compound; symmetry; theory; result
GaF (gallium monofluoride); P4/nmm, tetragonal; r2SCAN; conventional cell volume (Z = 2) 64.20 Å³
tetragonal strontium dicarbide; I4/mmm, tetragonal; r2SCAN; "cell volume 114.2 Å³; number of atoms in the cell 6"
ScGe (scandium monogermanide); I4_1/amd, tetragonal; r2SCAN; "unit-cell volume 305.1 Å³; number of formula units Z 8"
AgTl2NaF8; I-4m2, tetragonal; r2SCAN; "unit cell volume 323.0 Å³; number of atoms in the cell 24"
SnZnZr4C2; P-6m2, hexagonal; r2SCAN; "unit-cell volume (Z = 1) 140.9 Å³; volume per atom 17.61 Å³"
Ga3Pd2Y; P6/mmm, hexagonal; r2SCAN; unit cell volume (6 atoms) 103.6 Å³
Sc2Li2Sb2O; I4/mmm, tetragonal; r²SCAN+rVV10; "cell volume 284.5 Å³; number of atoms in the cell 14"
AgCaO2; C2/m, monoclinic; AM05; unit cell volume (16 atoms) 212.0 Å³
SiCO4; P2, monoclinic; SevenNet-0 (machine-learned potential); "unit cell volume 178.6 Å³; number of atoms in the cell 18; volume per atom 9.923 Å³"
PuCrS3; Pnma, orthorhombic; r2SCAN; "cell volume V 373.6 Å³; number of formula units Z 4"
C14H12N2S4; P-1, triclinic; SCAN+rVV10; "volume of the conventional unit cell 342.6 Å³; number of formula units Z 1; volume per atom 10.71 Å³"
Pu2UCl8; C2/m, monoclinic; r²SCAN+rVV10; "conventional cell volume 529.3 Å³; number of atoms in the cell 22; volume per atom 24.06 Å³"
rutile tungsten dioxide; P4_2/mnm, tetragonal; WC; "volume of the unit cell 66.44 Å³; number of formula units Z 2; volume per atom 11.07 Å³"
FeOF (iron oxyfluoride); P1, triclinic; r²SCAN+U; "unit-cell volume 401.0 Å³; number of atoms in the cell 36"
Mo3W; P2/m, monoclinic; AM05; "unit cell volume 61.79 Å³; number of atoms in the cell 4; volume per atom 15.45 Å³"
Y2Te2Se; R-3m, rhombohedral; r²SCAN+rVV10; unit cell volume (hexagonal axes, 15 atoms) 480.6 Å³
Be4MgTeSe4; I-4, tetragonal; r²SCAN+rVV10; cell volume V (20 atoms) 394.0 Å³
C10H10N12NiO2; P2_1/c, monoclinic; r²SCAN+rVV10; "unit cell volume (70 atoms) 668.5 Å³; volume per atom 9.550 Å³"
Al3B2P5O20; P2_1, monoclinic; r2SCAN; volume of the unit cell (60 atoms) 779.4 Å³
ZnHgPb2Se4; Pm, monoclinic; PBEsol; unit cell volume (8 atoms) 244.9 Å³
Ti7O6N3; P-31m, trigonal; r2SCAN; "unit cell volume 163.0 Å³; number of formula units Z 1; volume per atom 10.19 Å³"
TaC; P63mc; PBE; "volume of the unit cell 112.8 Å³; number of formula units Z 4"
KAlC2O6; P-3m1, trigonal; r²SCAN+rVV10; "cell volume 135.0 Å³; number of formula units Z 1"
Ta8Si4BiSb3; I422, tetragonal; r2SCAN; "volume of the conventional unit cell 680.6 Å³; number of formula units Z 2"
Zn2MgSSe2; I-4m2, tetragonal; PBEsol+D3; "unit cell volume 268.9 Å³; number of atoms in the cell 12; volume per atom 22.41 Å³"
Mo2Ni3Cu2O10; R-3m, rhombohedral; r²SCAN+U; "conventional cell volume (hexagonal axes, 51 atoms) 756.3 Å³; volume per atom 14.83 Å³"
rock-salt KCl; Fm-3m; r2SCAN; volume of the unit cell (Z = 4) 248.7 Å³
KO3Cl phase II; R3m, rhombohedral; LDA; "unit-cell volume (hexagonal axes) 220.1 Å³; number of atoms in the cell 15; volume per atom 14.68 Å³"
Mg2STe; R3m, rhombohedral; LAK; "volume of the unit cell (hexagonal axes) 338.9 Å³; number of atoms in the cell 12"
Na2CaSe2; P-3m1; r²SCAN+rVV10; "volume of the conventional unit cell 126.3 Å³; number of atoms in the cell 5; volume per atom 25.27 Å³"
Ru3Ta; P6_3/mmc, hexagonal; PBEsol; "unit cell volume 114.6 Å³; number of atoms in the cell 8"
RhBa6O2; P-1, triclinic; r²SCAN+rVV10; "cell volume 790.6 Å³; number of formula units Z 2"